Calculated properties

MACE-MPA-0 (machine-learned potential) gives a (10-10)-oriented surface of Ti5Si (R32) (film 5.7 angstroms in thickness) a surface energy γ of 1.79 J/m².
r²SCAN predicts that Li4TlF7 (F-43m) has a formation energy from the elements of -2.77 eV/atom.
r²SCAN predicts that V2Ni8Rh (C2/m) has a dNN(V–Ni) of 2.45 Å, a NN Ni–Ni separation of 2.46 Å and a dNN(V–Rh) of 2.52 Å.
r²SCAN gives Ca2RhZn (Amm2) an average volume of calcium atoms by Bader partitioning of 15.7 Å^3, an average volume of rhodium atoms by Bader partitioning of 36.3 Å^3 and an average volume of zinc atoms by Bader partitioning of 28.3 Å^3.
r²SCAN predicts that a (001)-oriented surface of Y2Mo3Si4 (P21/c) (top layer a half-occupied layer of Mo, then Y) has a WF of 3.43 eV.
r²SCAN predicts that a dilute Sr solute in L10 CoPt (P4/mmm) (remark: it replaces Co) has a dissolution enthalpy under solute-saturated conditions of 4.02 eV and a change in volume on solute incorporation of 18.3 Å³ per solute atom.
r2SCAN+rVV10 gives amorphous Ta2O5-Al2O3 (molar ratio 68:32) (remark: a learned potential made the glass; this method failed its lab check; its conductivities tend to be low) a kAF (T = 100 K) of 0.358 W m⁻¹ K⁻¹, a kAF (T = 150 K) of 0.490 W m⁻¹ K⁻¹, a kAF (T = 200 K) of 0.588 W m⁻¹ K⁻¹, a kAF (T = 250 K) of 0.660 W m⁻¹ K⁻¹, a kAF (T = 400 K) of 0.789 W m⁻¹ K⁻¹ and a kAF (T = 500 K) of 0.833 W m⁻¹ K⁻¹.
PET-OMAD-S (machine-learned potential) gives In2Ga5P6Sb (R3m) a lowest zone-center optical phonon frequency (negative if imaginary) of 23.73 cm⁻¹.
rVV10 gives a neutral V_{Nb} center in NbSiSe (P4/nmm) (48 atoms per supercell, pure elements as reference) a defect formation enthalpy ΔHf of 2.12 eV.
r²SCAN predicts that NiB (Cmcm) (at 600 K) (remark: metallic, and in good metals electrons carry most of the heat; by r2SCAN, their part is 75 W/(m K) at 300 K; the lattice part leaves out scattering by electrons, so may be too high) has a phonon thermal conductivity of 10 W m⁻¹ K⁻¹, a lattice thermal conductivity κ_pure of isotopically pure material of 10 W m⁻¹ K⁻¹, a lattice thermal conductivity at a grain size of 100 nm of 7.5 W m⁻¹ K⁻¹, a lattice component of thermal diffusivity of 2.1 mm²/s, a volumetric specific heat at constant volume of 4.81 MJ/(m³ K) and a Cv-weighted anharmonic phonon linewidth as % of frequency of 2.5.
HSE06 predicts that a (010)-oriented surface of MgMnSi2O6 (C2/c) (top layer MgO2, then MnO2, from the bulk band edges) has a surface ionization potential of 7.05 eV.
r2SCAN+rVV10 predicts that K4La3PrS8 (R-3m) has an E_hull of 0.0 meV/atom and a volumetric mass density of 3.54 g/cm³.
Experimentally, Ba (bcc, Im-3m) has a density of 3594 kg/m³, or 3.594 g/cm³. r²SCAN gives Ba (Im-3m) (no spin) a volumetric mass density of 3.51 g/cm³.
HSE06 predicts that carbon hopping between interstitial positions in corundum alumina (R-3c) (+4 charge state) (remark: r2SCAN's barrier changed by +0.65 eV from the smaller supercell to the larger, so it may not be converged in the cell's size) has an energy barrier for three-dimensional migration of 4.09 eV.
r²SCAN gives Ni12PtSb3 (P4/mmm) an average volume of nickel atoms by Bader partitioning of 11.1 Å^3, an average volume of platinum atoms by Bader partitioning of 16.8 Å^3 and an average volume of antimony atoms by Bader partitioning of 16.2 Å^3.
r2SCAN+rVV10 with HSE06 band edges gives Fm-3m Co2MnGe(110) on Pm-3m SrTiO3(110) (remark: this method failed a lab check: a barrier's change between two metals on one substrate) an Ec − EF at the interface of 0.191 eV and an EF − Ev at the interface of 3.14 eV.
r2SCAN+U predicts that MnAlW2O8 (Pc) has a me* at 14° from the ab-plane normal of 4.5 mₑ, a me*[010] of 5.0 mₑ and an effective mass mn* for electrons 14° away from the a axis of 7.0 mₑ.
r2SCAN+U gives Rb3Fe(PO4)2 (C2/m) an E_hull of 0.0 meV/atom and a volumetric mass density of 4.08 g/cm³.
r²SCAN predicts that RhAg (Pm-3m) has a formation energy from the elements of 0.44 eV/atom.
HSE06 gives Cd4Al6O13 (Iba2) a theoretical Eg (direct) of 3.15 eV and a bandgap calculated with spin–orbit coupling (SOC) of 3.15 eV.
r2SCAN+rVV10 with HSE06 band edges predicts that a F_{S} center in Cu2Al2Te3S (C2) has a (+/-) thermodynamic transition level above the valence band edge of 1.26 eV and a (+/-) thermodynamic transition level below the conduction band edge of 0.80 eV.
PBEsol predicts that ScInY2N4 (C2/m) has a lowest zone-center optical phonon frequency (negative if imaginary) of 109.6 cm⁻¹, an average ε∞ of 9.480 and an isotropically averaged refractive index n(λ → ∞) of 3.079.
r²SCAN predicts that AgIr5S8 (F-43m) has an ε″ (interband, 0.5 eV) of 14, an ε″ (interband, 0.75 eV) of 36, an ε″ (interband, 1 eV) of 22, an ε″ (interband, 1.25 eV) of 11, an ε″ (interband, 1.5 eV) of 6.6 and an ε″ (interband, 2 eV) of 9.5.
r2SCAN+rVV10 predicts that the 121Sb Mössbauer effect in BiSbSeBr (R-3m) has a chemical isomer shift of antimony with respect to InSb of -2.61 mm/s, an e²qQ for Sb of 4.88 mm/s, a zz component of the Sb electric-field-gradient tensor in its principal axis system of -11.1 ×10²¹ V/m² and a quadrupole asymmetry parameter for antimony of 0.00.
HSE06 gives a Li_{Ca} center in C12H16CaK2N12O16 (C2/m) (remark: further charges may be stable) a (0/-) thermodynamic transition level above the valence band edge of 0.83 eV and a (0/-) thermodynamic transition level below the conduction band edge of 5.37 eV.
r²SCAN predicts that Ga4SnO7 (Pmn21) has an rms displacement of O along the a axis at 298 K of 0.107 Å, an rms displacement of O along the b axis at 298 K of 0.114 Å and a r.m.s. amplitude of thermal vibration of O along the c-axis at T = 298 K of 0.114 Å.
HSE06 predicts that a Sb_{La} center in amorphous La40O60 (mean of the individual site values) (remark: this method missed its lab check; a learned potential made the glass) has a vertical defect level above Ev, charge state -1 to 0 of 2.20 eV and a vertical CTL (-1 → 0) depth from the CBM of 2.56 eV.
r²SCAN predicts that InAl5SbAs5 (P3m1) has a theoretical minimum direct energy gap of 1.002 eV.
DD-RSH-CAM predicts that Li on Mg's site in Mg2HfO4 (C2/m) (remark: further charges may be stable) has a (0/-) thermodynamic transition level above the valence band edge of 2.31 eV and a (0/-) thermodynamic transition level below the conduction band edge of 5.12 eV.
r2SCAN+rVV10 predicts that Bi3InSn2Se8 (C2/m) has a hole effective mass along the b axis of 0.59 mₑ, an effective mass of holes at an angle of 17° to [101] of 0.71 mₑ and an effective mass of holes at an angle of 9° to [10−1] of 1.3 mₑ.
r2SCAN+rVV10 predicts that Ba2Au2SbAs (P-6m2) has a solar absorptance of an opaque sample of 60 %, a daylight transmittance of a 10 nm film of 25 %, a hyperbolic bandwidth of 0.00 eV and a mean imaginary part of the interband dielectric function from 800 to 2500 nm of 7.4.
r²SCAN predicts that La2RhIn (Pnma) has a 400–700 nm absorption cross section per volume of a sphere in water in the small-particle limit of 17 μm²/μm³ and a 700–1350 nm absorption cross section per volume of a sphere in water in the small-particle limit of 7.1 μm²/μm³.